Ta3NbC2N2 in Pmm2
functional: GGA-PBEsol
unit-cell volume: 87.62 Å³
number of atoms in the cell: 8

NaLiAl2Se4 in Amm2
functional: HSEsol
unit cell volume: 371.2 Å³
number of formula units Z: 2
volume per atom: 23.20 Å³

L10 PdNi in P4/mmm
functional: MACE-MPA-0 (machine-learned potential)
unit cell volume: 26.49 Å³
number of formula units Z: 1

B4PAs2Sb in R3m
functional: GFN1-xTB (tight binding)
conventional cell volume (hexagonal axes): 326.9 Å³
number of formula units Z: 3

Ti3Co4Sb3 in Imm2
functional: r²SCAN
volume of the conventional unit cell: 312.8 Å³
number of formula units Z: 2
volume per atom: 15.64 Å³

KAuCl4 in P21/c
functional: PET-OMAD-S+D3(BJ) (machine-learned potential)
unit cell volume: 609.0 Å³
number of formula units Z: 4

Cs4BaU3S12 in Im-3m
functional: r²SCAN+rVV10
unit cell volume: 1209 Å³
number of atoms in the cell: 40

LuYOsAg in F-43m
functional: GGA-PBE
unit cell volume: 334.8 Å³
number of atoms in the cell: 16

PtTa4C4Sn in P3m1
functional: PET-MAD-S 1.6 (machine-learned potential)
unit cell volume (Z = 1): 158.1 Å³

TiSnS2Se2 in P3m1
functional: MACE-MPA-0+D3(BJ) (machine-learned potential)
cell volume V: 133.6 Å³
number of atoms in the cell: 6

Mn2CuIn in F-43m
functional: SevenNet-l3i5 (machine-learned potential)
conventional cell volume: 237.3 Å³
number of formula units Z: 4

YZrSn in P4/nmm
functional: GGA-PBEsol
cell volume: 151.7 Å³
number of formula units Z: 2

ScAgGa in P-6m2
functional: HSE06
unit cell volume: 55.95 Å³
number of formula units Z: 1
volume per atom: 18.65 Å³

Ag2HgO4 in I4_1/a
functional: r²SCAN
unit cell volume: 360.6 Å³
number of atoms in the cell: 28
volume per atom: 12.88 Å³

RbVO3 in Pbcm
functional: r²SCAN
volume of the unit cell (20 atoms): 344.2 Å³

Ti4VC4N in I4/m
functional: r²SCAN
cell volume V (20 atoms): 195.6 Å³
volume per atom: 9.780 Å³